{"formula": "CaMg2Rh", "sg": "Cmcm", "xc": "DFT-r2SCAN", "real part of the dielectric function at 633 nm": -8.8, "imaginary part of the dielectric function at 633 nm": 13}
{"formula": "ScAgCs2Cl6", "sg": "Fm-3m, no. 225", "xc": "DFT-HSE06", "calculated bandgap [eV]": 4.90}
{"formula": "ordered Hf0.5Zr0.5P", "sg": "P-3m1, no. 164", "xc": "DFT-r2SCAN", "plasma frequency ω_p [eV]": 3.20, "v_F,rms [×10⁵ m/s]": 4.91, "resistivity–mean free path product (ρλ) [×10⁻¹⁶ Ω m²]": 26.1, "minimum plasma frequency [eV]": 2.38, "max. plasma freq. [eV]": 3.54, "ρλ product along the best axis [×10⁻¹⁶ Ω m²]": 22.1}
{"formula": "InHg2Li2", "sg": "P4/mbm, no. 127", "xc": "DFT-r2SCAN", "real part of the dielectric function at 633 nm": -20, "imaginary part of the dielectric function at 633 nm": 12}
{"formula": "AlMnF5", "sg": "Immm, no. 71", "xc": "HSE06+BSE", "binding energy of the first direct exciton [eV]": 2.319, "BSE refractive index at 589 nm": 1.405}
{"formula": "ZnK3B5O10", "sg": "P2_1/c, no. 14", "xc": "DFT-r2SCAN", "K 3p PDOS per atom integrated over occupied states": 6.0, "centroid of the occupied K 3p PDOS (E_VBM = 0) [eV]": -11.26, "Zn 3d PDOS per atom integrated over occupied states": 9.9, "centroid of the occupied Zn 3d PDOS (E_VBM = 0) [eV]": -3.66, "B 2p PDOS per atom integrated over occupied states": 1.1, "centroid of the occupied B 2p PDOS (E_VBM = 0) [eV]": -4.74}
{"formula": "BaSrO2", "sg": "P4/mmm", "case": "electrons", "xc": "r2SCAN+SOC", "largest ratio of power factor to scattering time at room temperature [×10¹⁰ W/(m K² s)]": 11, "largest ratio of power factor to scattering time at 600 K [×10¹⁰ W/(m K² s)]": 30, "largest ratio of power factor to scattering time at 900 K [×10¹⁰ W/(m K² s)]": 54}
{"formula": "NiLi2Ge2", "sg": "I4_1/amd, no. 141", "case": "(103) face, spin-paired calculation", "xc": "DFT-r2SCAN", "surface energy [J/m^2]": 0.81}
{"formula": "Li4CuAgSb2", "sg": "Pmma", "xc": "r2SCAN+rVV10, with independent particles", "Im(ñ) of the film at 365 nm": 2.30, "film refractive index at 365 nm": 3.23}
{"formula": "SnGaZnSb3", "sg": "Imm2, no. 44", "xc": "r2SCAN+rVV10", "mean atomic volume [Å^3/atom]": 30.3}
{"formula": "Y8CSe4S3", "sg": "R-3m, no. 166", "xc": "DFT-r2SCAN", "remark": "metallic, and in good metals electrons carry most of the heat", "B/G": 1.56, "longitudinal sound velocity [km/s]": 5.59, "sound velocity v_T (shear mode) [km/s]": 3.28, "mean sound velocity v_m [km/s]": 3.64, "Debye temp. [K]": 386, "glass limit of κ_lat [W/(m K)]": 0.86}
{"formula": "Y3AsS2", "sg": "Immm, no. 71", "case": "(100) face, t_film = 5.9 Å", "xc": "DFT-r2SCAN", "electronic DOS in a window of about ±0.2 eV centered on the Fermi energy [states/eV per atom]": 0.339}
{"formula": "In3AgAs2S2", "sg": "P-4m2, no. 115", "xc": "HSE06 with spin-orbit coupling where it matters, averaged at 300 K, over all directions", "average effective mass of holes with the HSE06 hybrid functional [m0]": 0.63}
{"formula": "cubic boron arsenide", "sg": "F-43m, no. 216", "case": "Be–vacancy defect pair (Be_B–V_As)", "xc": "DFT-r2SCAN", "remark": "Be_B–v_As(-1) can rearrange into a lower defect; Be_B–v_As can rearrange into a lower defect", "(-/0) charge transition level above the VBM [eV]": 0.76}
{"formula": "Ir9Rh2Fe", "sg": "P4/mmm, no. 123", "xc": "DFT-r2SCAN", "Fermi-level DOS including spin-orbit effects [per eV per atom]": 0.87, "cohesive energy with SOC [eV/atom]": 6.10}
{"formula": "Pd5Pt4Ga4", "sg": "I4/m", "xc": "DFT-r2SCAN", "NN Pt–Ga separation [Å]": 2.53, "NN Pd–Ga separation [Å]": 2.54}
{"formula": "CaZrCo4P4", "sg": "P4/mmm", "xc": "DFT-r2SCAN", "mean net atomic charge of Ca from Bader analysis [e]": 1.36, "mean net atomic charge of Zr from Bader analysis [e]": 1.73, "mean net atomic charge of Co from Bader analysis [e]": -0.01, "mean net atomic charge of P from Bader analysis [e]": -0.76}
{"formula": "Ba3P2Se8", "sg": "P2_1/c, no. 14", "case": "As dopant on a Se site, Wyck. 4e, frac. coords 0.12 0.55 0.15, defect's lowest-energy growth limit", "xc": "r2SCAN+rVV10 with HSE06 band edges", "E_form (E_F at midgap) [eV]": 2.35}
{"formula": "HfSc2N3", "sg": "Immm, no. 71", "case": "(010) face", "xc": "DFT-r2SCAN", "surface energy [J/m^2]": 1.53}
{"formula": "Pt5NiMg4", "sg": "P4/mmm, no. 123", "xc": "DFT-r2SCAN", "V_zz at the Ni nucleus [×10²¹ V/m²]": 3.97, "asymmetry parameter of the electric field gradient at Ni": 0.00, "Ni quadrupolar coupling magnitude [MHz]": 15.5, "highest Ni NQR frequency [MHz]": 7.77}
{"formula": "FeCoPd4", "sg": "P21/m", "xc": "DFT-r2SCAN", "mean atomic volume [Å^3/atom]": 14.0}
{"formula": "CuAu-I ordered In0.5Ga0.5As", "sg": "P-4m2, no. 115", "case": "C–Si defect pair (C_As–Si_Ga), alloy in an ordered configuration", "xc": "DFT-r2SCAN", "remark": "C_As–Si_Ga(0) can rearrange into a lower defect", "lowest energy found at a separation of 4.84 Å relative to the nearest-neighbor pair (charge state 0) [eV]": 0.25, "lowest energy found at a separation of 5.01 Å relative to the nearest-neighbor pair (charge state 0) [eV]": 0.25}
{"formula": "InYb3C", "sg": "Pm-3m, no. 221", "case": "uniaxial strain ε = -1.5% along [111]", "xc": "DFT-r2SCAN", "elastic strain energy [meV per atom]": 1.035}
{"formula": "In2Pt5", "sg": "Cccm, no. 66", "xc": "DFT-HSE06", "remark": "doubtful: it includes the strain energy of another functional's geometry", "formation energy from the elements [eV/atom]": -0.50}
{"formula": "V3Si2O8", "sg": "Pc, no. 7", "xc": "r2SCAN+U", "conduction-band density-of-states effective mass [m0]": 17, "effective density of states in the conduction band at room temperature [per cm³]": 1.8e+21, "E(next same-spin CB) − E(lowest CB) [eV]": 0.36, "m_h* [m0]": 6.6, "DOS effective mass m*_DOS (holes) [m0]": 12, "effective density of states in the valence band at room temperature [per cm³]": 1e+21}
{"formula": "CdAg2SiSe3S", "sg": "Cm, no. 8", "case": "Se-site vacancy, 2a site at (0.67, 0, 0.24)", "xc": "r2SCAN+rVV10 with HSE06 band edges", "E_ZPL (electron capture, initial charge +2) [eV]": 0.99, "lattice reorganization energy λ (e⁻ capture, initial q = +2) [eV]": 0.97, "mean phonon energy of the q → q − 1 electron-capture transition with q = +2 [meV]": 11, "lower-bound Huang-Rhys factor for capture of an electron by the defect with charge +2": 91.5, "classical NMP barrier (e⁻ capture, initial charge state +2) [eV]": 0.00}
{"formula": "GaIn2Ir", "sg": "I4_1/amd, no. 141", "xc": "DFT-r2SCAN", "VB1–VB2 splitting [eV]": 0.00}
{"formula": "PbSi4C", "sg": "Imm2", "xc": "DFT-HSE06", "mean atomic volume [Å^3/atom]": 19.1}
{"formula": "Rh2La3Ca", "sg": "C2/m, no. 12", "xc": "DFT-r2SCAN", "V_zz at the Ca nucleus [×10²¹ V/m²]": 1.51, "asymmetry parameter of the electric field gradient at Ca": 0.22, "Ca quadrupolar coupling magnitude [MHz]": 1.49, "highest Ca NQR frequency [MHz]": 0.318}
{"formula": "C9H27Si3Sn", "sg": "R32, no. 155", "xc": "r2SCAN+rVV10", "formation energy from the elements [eV/atom]": -0.19}
{"formula": "AlCu2Ni2", "sg": "I4/mmm, no. 139", "case": "under biaxial strain of -2% in the (001) plane", "xc": "DFT-r2SCAN", "calculated bandgap [eV]": 0.00}
{"formula": "H5O7InP2", "sg": "P6_3mc, no. 186", "xc": "r2SCAN+rVV10", "formation energy from the elements [eV/atom]": -1.53}